Simulation summary

hybrid DFT (HSE06) run on Ba2YWO6 (R-3m) finished: calculated band gap = 0.78 eV